Computed values

formula & symmetry & theory & magnetic moment [μB/formula unit] \\
\hline
AgCuSe & No. 62 & r2SCAN+rVV10 & 0.00 \\
Rb26Si6O25 & P-3 & r2SCAN meta-GGA & 0.00 \\
Sr₂Ca₂Sb₂O & No. 139 & HSE06 hybrid DFT & 0.00 \\
GaTeCl & No. 58 & vdW-DF-cx & 0.00 \\